Formula; Space group; System; Functional; Result
monoclinic Cr₂AgS₄; C2/m; -; r2SCAN + SOC; "magnetic hardness parameter κ 0.41; theoretical maximum energy product 37 kJ/m³; spin part of the magnetisation 0.46 T"
PtP2O7; P-1; -; r2SCAN; "centre of the most intense infrared absorption band 1001 1/cm; integrated molar absorption coefficient of the strongest IR band 2869 km/mol; total intensity of the IR-active modes 10713 km/mol; highest infrared-active longitudinal optical mode frequency 1197 1/cm"
V3O5; P2/c; -; r2SCAN+U; net magnetization 0.71 T
orthorhombic ZnRh₂Hf; Pmmm; fixed TaRh₂Zn cell; rev-vdW-DF2; "density of states within about 0.2 eV of the Fermi energy 0.296 states/eV per atom; mean magnitude of the group velocity on the Fermi surface 5.923 10⁵ m/s"